DFT results

crystal; symmetry; functional; result
trigonal MnS2O6F2; P-3; r2SCAN+U+rVV10 shifted to the HSE06 gap; "refractive index at long wavelengths 1.54; electronic permittivity 2.36; refractive index at 589 nm 1.55; birefringence at long wavelengths 0.060; birefringence at 589 nm 0.063; Abbe number 77"
rhombohedral Rb2LiCu3F12; R-3m; r2SCAN shifted to the HSE06 gap; "refractive index at long wavelengths 1.72; electronic permittivity 2.95; refractive index at 589 nm 1.82; birefringence at long wavelengths 0.053; birefringence at 589 nm 0.108; Abbe number 7.0"
triclinic C14H16F3NO2; P-1; r2SCAN+rVV10 shifted to the HSE06 gap; "refractive index at long wavelengths 1.66; electronic permittivity 2.75; refractive index at 589 nm 1.68; birefringence at long wavelengths 0.138; birefringence at 589 nm 0.154; Abbe number 34"
tetragonal K2CuIBr6; I4/mmm; r2SCAN+rVV10 shifted to the HSE06 gap; "refractive index at long wavelengths 3.85; electronic permittivity 14.8; birefringence at long wavelengths 2.400; birefringence at 589 nm 1.383; onset of direct absorption at 1 per μm 0.67 eV"
monoclinic PbC10N2H8Br2; C2/m; r2SCAN+rVV10 shifted to the HSE06 gap; "refractive index at long wavelengths 1.92; electronic permittivity 3.68; refractive index at 589 nm 1.99; birefringence at long wavelengths 0.261; birefringence at 589 nm 0.287; Abbe number 16"
Na3MnCr3S8; R-3m; r2SCAN shifted to the HSE06 gap; "refractive index at long wavelengths 2.77; electronic permittivity 7.68; refractive index at 589 nm 3.12; birefringence at long wavelengths 0.419; birefringence at 589 nm 0.618; onset of direct absorption at 1 per μm 1.45 eV"
monoclinic Rb2Na3ReO6; C2/m; r2SCAN shifted to the HSE06 gap; "refractive index at long wavelengths 1.96; electronic permittivity 3.85; refractive index at 589 nm 2.05; birefringence at long wavelengths 0.045; birefringence at 589 nm 0.051; Abbe number 15"
K2Sr2UO6; C2/m; r2SCAN shifted to the HSE06 gap with spin–orbit coupling; "refractive index at long wavelengths 1.74; electronic permittivity 3.04; refractive index at 589 nm 1.77; birefringence at long wavelengths 0.085; birefringence at 589 nm 0.093; Abbe number 35"